First-principles data

r²SCAN run on Na2MoO2F4 [P21/c] finished: mean longitudinal optical phonon energy = 48 meV
r²SCAN run on Be2 N3 P1 [Cmc2_1] finished: mean longitudinal optical phonon energy = 130 meV
r²SCAN run on LaP3O9·3H2O [P-6] finished: mean longitudinal optical phonon energy = 58 meV
r²SCAN run on Zn3P2S8 [P-4n2] finished: mean longitudinal optical phonon energy = 31 meV
r²SCAN run on MgNbRuIn intermetallic [F-43m] finished: mean longitudinal optical phonon energy = 29 meV
r²SCAN run on SrLaInO4 (strontium lanthanum indium oxide) [Pca2_1] finished: mean longitudinal optical phonon energy = 59 meV
r²SCAN run on Cu1 S1 Sc1 Se2 Sr1 [Cmcm] finished: mean longitudinal optical phonon energy = 31 meV